r2SCAN+U run on Mg₂VWO₆ [P1] finished: T_Curie = 62 K, MFA critical temperature T_c = 101 K, Θ_CW = 83 K, spin-wave bandwidth = 91 meV, spin-wave stiffness constant D = 56 meV Å², exchange stiffness coefficient = 0.64 pJ/m
r2SCAN with HSE06 band edges run on In on AlAs(001) (remark: this method failed a lab check: a barrier's change between two contacts on one III–V crystal; this method failed a lab check: a barrier's change between two nitrides or other such compounds on Si or Ge) finished: Schottky barrier Φ_n = 1.12 eV, Schottky barrier Φ_p = 0.87 eV